G0W0 from HSE06 predicts that Bi1 Ca2 F1 (P21/c) has a smallest direct quasiparticle gap from G0W0 on top of HSE06 of 1.96 eV and a minimum direct gap minus fundamental gap (G0W0 on HSE06) of 0.00 eV.